{"compound": "NbVO4", "space_group": "Imm2, No. 44", "method": "DFT (PBEsol)", "unit cell volume [Å³]": 210.5, "number of atoms in the cell": 12}
{"compound": "AgRbAsCl6", "space_group": "C2, No. 5", "method": "r²SCAN+SOC", "cell volume (18 atoms) [Å³]": 563.3}
{"compound": "AuLi3", "space_group": "Pm-3m", "method": "r2SCAN meta-GGA", "unit cell volume (Z = 1) [Å³]": 61.59}
{"compound": "Al2CuSr", "space_group": "R3m, No. 160", "method": "r2SCAN meta-GGA", "unit cell volume (hexagonal axes, Z = 3) [Å³]": 275.4}
{"compound": "Ga9Ni13", "space_group": "C2/m, No. 12", "method": "r2SCAN meta-GGA", "volume of the unit cell (44 atoms) [Å³]": 525.4}
{"compound": "orthorhombic SiSe2", "space_group": "Ibam", "method": "r²SCAN+D3(BJ)", "volume of the conventional unit cell [Å³]": 333.6, "number of formula units Z": 4}
{"compound": "ZrF4", "space_group": "P21/c", "method": "r2SCAN meta-GGA", "volume of the conventional unit cell (Z = 4) [Å³]": 240.2}
{"compound": "Al3Zn2Sn", "space_group": "P4/mmm", "method": "HSE06 hybrid DFT", "volume of the conventional unit cell [Å³]": 109.2, "number of atoms in the cell": 6, "volume per atom [Å³]": 18.20}
{"compound": "InPdY", "space_group": "P-62m, No. 189", "method": "r2SCAN meta-GGA", "conventional cell volume (9 atoms) [Å³]": 195.8}
{"compound": "AuRbCsP", "space_group": "Ama2, No. 40", "method": "PET-MAD-S 1.6 (machine-learned potential)", "unit-cell volume (Z = 4) [Å³]": 532.9, "volume per atom [Å³]": 33.31}
{"compound": "zinc-blende aluminium phosphide", "space_group": "F-43m, No. 216", "method": "GFN1-xTB (tight binding)", "unit cell volume (8 atoms) [Å³]": 172.0}
{"compound": "FeCuSeS", "space_group": "Pna21, No. 33", "method": "r2SCAN meta-GGA", "volume of the unit cell (Z = 4) [Å³]": 312.8}